When Sr2Cu3Si5 in Ibam is calculated with r2SCAN meta-GGA, the unscreened Drude ħω_p is 3.75 eV, the minimum Drude plasma frequency over polarization directions is 2.73 eV, the energy of the lowest-lying plasmon is 14.68 eV, the solar absorptivity of the opaque material is 44 %, the visible transmittance T_vis at a film thickness of 10 nm is 25 % and the width of the hyperbolic region is 0.00 eV.

When Sc₆Fe₂Si in Immm, orthorhombic is calculated with r2SCAN meta-GGA, the ω_p is 1.52 eV, the root-mean-square Fermi velocity is 1.60 ×10⁵ m/s, the ρ_0λ product is 38.7 ×10⁻¹⁶ Ω m², the min. plasma freq. is 1.15 eV, the maximum plasma energy ħω_p is 1.75 eV and the ρλ product along the best axis is 30.6 ×10⁻¹⁶ Ω m².

When Hf migration by the interstitial mechanism in Si in Fd-3m (diamond-cubic, charge 0, unpaired electrons: 2) is calculated with HSE06 hybrid DFT (remark: If the spin changes on the way, to 0 unpaired electrons, the barrier in HSE06 could be as low as 2.17 eV), the migration energy (E_m) for three-dimensional transport is 2.30 eV.

We ran r2SCAN meta-GGA on YNb₂Si₂ in I4/mmm, tetragonal (remark: metallic, and in good metals electrons carry most of the heat) and found that its bulk/shear modulus ratio is 2.71, its longitudinal speed of sound is 5.94 km s⁻¹, its transverse wave speed c_T is 2.95 km s⁻¹, its v_m is 3.31 km s⁻¹, its Debye temperature T_D is 371 K and its minimal lattice thermal conductivity (k_min) is 0.93 W m-1 K-1.

When In₅P₂Sb₃ in Immm, orthorhombic ([100]–[001] shear strain: +1.12%) is calculated with PET-MAD-S 1.6 (machine-learned potential), the strain energy E_s is 0.356 meV per atom and the shear stress component is 0.427 GPa.

When C₁₆H₁₅N₃S₂ in P1̄, triclinic is calculated with HSE06 hybrid DFT, the calculated bandgap is 2.72 eV.

When Ni₃Pt₂ in P1̄, triclinic is calculated with r2SCAN + spin-orbit coupling, the spin magnetization is 0.59 T.

When MgCd₃S₂Te₂ in Amm2, orthorhombic is calculated with HSE12, the K_0 is 49 GPa.